First-principles data

Within HSE06 hybrid DFT, silicon monotelluride (Cmc21, No. 36) is found to have a minimum direct CB1–CB2 splitting near the CBM (HSE06, up to 5 eV) of 0.63 eV. CuGaSiP2S (P31) was studied in HSE06 hybrid DFT, where its minimum direct CB1–CB2 splitting near the CBM (HSE06, up to 5 eV) equals 0.12 eV and its limited electron density-of-states effective mass (HSE06) equals 0.56 m0.